First-principles data

[r2SCAN meta-GGA] Be1 Fe2 Ir1 (No. 131): unit cell volume = 93.52 Å³, number of formula units Z = 2